Simulation summary

* Zn3BeTe4 (space group I-42m), Al_Be, optimal growth conditions for forming the defect: r2SCAN+rVV10 with HSE06 band edges formation energy with Fermi level at valence band top (charge +1) -0.84 eV, formation energy with Fermi level at valence band top (charge -1) 3.62 eV
* HP2-silicon(IV) sulfide, V_Si, 4e position (0.06, 0.14, 0.34), grown under conditions most conducive to this defect: r2SCAN with HSE06 band edges formation energy with Fermi level at valence band top (charge +2) 0.32 eV, formation energy with Fermi level at valence band top (charge +1) 1.01 eV, formation energy with Fermi level at valence band top (charge 0) 2.02 eV, formation energy with Fermi level at valence band top (charge -1) 4.88 eV, formation energy with Fermi level at valence band top (charge -2) 7.51 eV, formation energy with Fermi level at valence band top (charge -3) 11.43 eV
* Ag3BiCd2O6 (space group C2/m), In on Cd's site, in equilibrium with the phases into which the crystal would decompose: r2SCAN with HSE06 band edges (remark: further charges may be stable) formation energy with Fermi level at valence band top (charge -1) 1.05 eV
* chalcopyrite AgGaS2 (space group I-42d), Mg on Ga's site, in the growth that favours it most: r2SCAN with HSE06 band edges formation energy with Fermi level at valence band top (charge +1) 1.36 eV, formation energy with Fermi level at valence band top (charge 0) 1.21 eV, formation energy with Fermi level at valence band top (charge -1) 1.32 eV
* orthorhombic calcium titanium trioxide (space group Pnma), Ca_i, optimal growth conditions for forming the defect: r2SCAN with HSE06 band edges (remark: By its imaginary polar vibration the perfect crystal would distort at 0 K, and these numbers are for the undistorted form) formation energy with Fermi level at valence band top (charge +2) -3.15 eV, formation energy with Fermi level at valence band top (charge 0) 4.69 eV
* zinc blende cadmium(II) sulfide, P_S, optimal growth conditions for forming the defect: r2SCAN with HSE06 band edges formation energy with Fermi level at valence band top (charge +3) 0.80 eV, formation energy with Fermi level at valence band top (charge +2) 0.62 eV, formation energy with Fermi level at valence band top (charge +1) 0.96 eV, formation energy with Fermi level at valence band top (charge 0) 1.32 eV, formation energy with Fermi level at valence band top (charge -1) 2.29 eV
* beta-hafnium molybdate, Cl_O, Wyckoff position 8f (0.13, 0.46, 0.66), at the chemical potential limit most favorable to the defect: r2SCAN with HSE06 band edges (remark: further charges may be stable) formation energy with Fermi level at valence band top (charge +1) -1.53 eV, formation energy with Fermi level at valence band top (charge 0) 1.34 eV
* BaLa2PtO5 (space group P4/mbm), V_La, optimal growth conditions for forming the defect: r2SCAN with HSE06 band edges (remark: further charges may be stable) formation energy with Fermi level at valence band top (charge -2) 3.70 eV, formation energy with Fermi level at valence band top (charge -3) 4.53 eV
* MgSO4 (space group Pnma), O vacancy, site 8d at 0.12 0.07 0.34, in the growth that favours it most: r2SCAN with HSE06 band edges (remark: further charges may be stable) formation energy with Fermi level at valence band top (charge +2) -3.04 eV, formation energy with Fermi level at valence band top (charge +1) -0.95 eV, formation energy with Fermi level at valence band top (charge 0) 0.78 eV
* Zr3O3N2 (space group Cm), C_O, Wyckoff site 2a, (x, y, z) = (0.55, 0, 0.01), atomic chemical potentials minimizing the defect formation energy: r2SCAN with HSE06 band edges (remark: further charges may be stable) formation energy with Fermi level at valence band top (charge +4) -1.87 eV, formation energy with Fermi level at valence band top (charge +3) -0.81 eV, formation energy with Fermi level at valence band top (charge +2) 0.33 eV, formation energy with Fermi level at valence band top (charge +1) 2.22 eV, formation energy with Fermi level at valence band top (charge 0) 4.54 eV, formation energy with Fermi level at valence band top (charge -1) 5.95 eV
* ScAsS3 (space group Pnma), Mg_Sc, optimal growth conditions for forming the defect: r2SCAN+rVV10 with HSE06 band edges formation energy with Fermi level at valence band top (charge +1) 0.66 eV, formation energy with Fermi level at valence band top (charge -1) 1.52 eV
* delafossite copper indium oxide, Sn_In, optimal growth conditions for forming the defect: r2SCAN with HSE06 band edges formation energy with Fermi level at valence band top (charge +1) -0.45 eV, formation energy with Fermi level at valence band top (charge 0) 1.14 eV
* SrCuSF (space group P4/nmm), O_F, optimal growth conditions for forming the defect: r2SCAN with HSE06 band edges formation energy with Fermi level at valence band top (charge 0) 1.36 eV, formation energy with Fermi level at valence band top (charge -1) 1.50 eV
* AgBi2InS5 (space group Cmc21), In_Bi, Wyckoff site 4a, (x, y, z) = (0, 0.35, 0.28), atomic chemical potentials minimizing the defect formation energy: r2SCAN with HSE06 band edges (remark: further charges may be stable) formation energy with Fermi level at valence band top (charge 0) 1.10 eV, formation energy with Fermi level at valence band top (charge -1) 2.15 eV, formation energy with Fermi level at valence band top (charge -2) 3.28 eV
* YIn3S6 (space group P21/m), Mg_In, 2e position (0.6, 0.25, 0.17), grown under conditions most conducive to this defect: r2SCAN with HSE06 band edges formation energy with Fermi level at valence band top (charge +1) 0.75 eV, formation energy with Fermi level at valence band top (charge 0) 0.89 eV, formation energy with Fermi level at valence band top (charge -1) 1.19 eV
* Al2CS (space group I-42d), N on S's site, in the growth that favours it most: r2SCAN with HSE06 band edges (remark: further charges may be stable) formation energy with Fermi level at valence band top (charge 0) 3.02 eV, formation energy with Fermi level at valence band top (charge -1) 3.57 eV